HfZrVS6 in P3m1 was studied in PBEsol (remark: another spin order may be lower), where its magnetic moment equals 1.03 μB/formula unit.
NdNi2As2 in P4/nmm was studied in LDA (remark: 4f moments left out), where its total magnetic moment equals 0.00 μB per formula unit.
Within r2SCAN, Ca2PtGaC6 in P-6m2 is found to have a net magnetic moment of 0.00 μB/formula unit.
Within PBE, VRe7GeSi13 in Cm (remark: another spin order may be lower) is found to have a total magnetic moment of 0.64 μB per formula unit.
Ag2HgO2 in P21/c was studied in r2SCAN+rVV10, where its net moment equals 0.00 μB per formula unit.
La3Mg4Tb in P4/mmm was studied in PBEsol (remark: another spin order may be lower), where its magnetic moment equals 5.95 μB/formula unit.
Within r2SCAN, RbTlGaAlS4 in C2/c is found to have a net magnetic moment per formula unit of 0.00 μB.
Within r2SCAN, Sr2ZrFeO6 in Fm-3m (remark: doubtful; other calculations of this phase find no net moment) is found to have a magnetic moment of 2.0 μB/formula unit.
Within r2SCAN+D4, Y3C2Cl2 in R-3m is found to have a net moment of 0.00 μB per formula unit.
Within r2SCAN+rVV10, BaLa2PdPt2 in P21/m is found to have a total spin moment of 0.00 μB per formula unit.
Within r2SCAN, Y2NbReN6 in R3 is found to have a magnetic moment per formula unit of 0.00 μB.
MgZrN2 in R-3m was studied in r2SCAN, where its total magnetic moment equals 0.00 μB per formula unit.
Ta3B2 in P4/mbm was studied in r2SCAN, where its magnetic moment equals 0.00 μB per formula unit.
Ti4TaCrGe4 in P3m1 was studied in GAM (remark: another spin order may be lower), where its net moment per formula unit equals 3.10 μB.
Within PBE, HfVO4 in Pmc21 (remark: another spin order may be lower) is found to have a net moment per formula unit of 1.00 μB.
Y2Sc2Ge2O in I4/mmm was studied in r2SCAN, where its magnetic moment equals 1.63 μB/formula unit.
Within r2SCAN, ScZr2 in R-3m is found to have a total spin moment per formula unit of 0.00 μB.
BiRuBr in P63/m was studied in PBE, where its magnetic moment equals 0.4 μB per formula unit.
Within LDA, MnIrCoGe in F-43m is found to have a net moment of 5.04 μB/formula unit.
Within r2SCAN+rVV10, Lu4Zr3O12 in P-1 is found to have a net moment per formula unit of 0.00 μB.
Within r2SCAN, Nb3MnC in Cm is found to have a total spin moment of 3.40 μB per formula unit.
Within r2SCAN+U, NaNiO2 in Pna21 is found to have a total spin moment of 0.00 μB per formula unit.
Within PBE, AuVO2 in R-3m (remark: another spin order may be lower) is found to have a total magnetic moment of 1.07 μB/formula unit.
MnPtGa in F-43m was studied in r2SCAN, where its net moment per formula unit equals 0.00 μB.